{"formula": "Ag2ThCl6", "sg": "Pnnm, no. 58", "xc": "r2SCAN+rVV10", "volume of the unit cell [Å³]": 479.7, "number of formula units Z": 2}
{"formula": "NaYZnCl6", "sg": "P-31c", "xc": "r2SCAN+rVV10", "cell volume V (Z = 2) [Å³]": 443.0}
{"formula": "MnCuCd2", "sg": "P4/mmm, no. 123", "xc": "MACE-MPA-0 (machine-learned potential)", "unit-cell volume [Å³]": 68.75, "number of formula units Z": 1, "volume per atom [Å³]": 17.19}
{"formula": "Li6CSe", "sg": "P-6m2", "xc": "GGA-PBEsol", "remark": "doubtful", "unit cell volume [Å³]": 106.2, "number of atoms in the cell": 8, "volume per atom [Å³]": 13.28}
{"formula": "Sn4Si9C", "sg": "Cm", "xc": "GFN1-xTB (tight binding)", "volume of the conventional unit cell (Z = 2) [Å³]": 592.7}
{"formula": "ZnN6", "sg": "C2, no. 5", "xc": "PET-MAD-S 1.6 (machine-learned potential)", "unit cell volume (28 atoms) [Å³]": 402.9}
{"formula": "ordered Mg0.25Zn0.75Se0.75Te0.25", "sg": "R3m, no. 160", "xc": "HSE", "unit cell volume (hexagonal axes, 24 atoms) [Å³]": 610.9}
{"formula": "Ga2Se2S", "sg": "Cm, no. 8", "xc": "r2SCAN+D3(BJ)", "unit-cell volume [Å³]": 443.4, "number of atoms in the cell": 20}
{"formula": "AuAgF6", "sg": "P-3", "xc": "r²SCAN", "unit cell volume [Å³]": 401.0, "number of formula units Z": 3}
{"formula": "Ca2As", "sg": "I4/mmm, no. 139", "xc": "GGA-PBE", "conventional cell volume (12 atoms) [Å³]": 332.5}
{"formula": "MgRuSn", "sg": "Pmmm, no. 47", "xc": "HISS", "cell volume (Z = 1) [Å³]": 59.83, "volume per atom [Å³]": 19.94}
{"formula": "Rb2CuVTe2Se2", "sg": "C2/c, no. 15", "xc": "r2SCAN+rVV10", "volume of the unit cell (Z = 4) [Å³]": 1018}